PBE0 gives chalcopyrite CuGaS2 (space group I-42d) a lattice constant a of 5.358 Å and a lattice constant c of 10.529 Å. When it is measured, a = 5.351, c = 10.484 Å (chalcopyrite, single crystal, X-ray diffraction).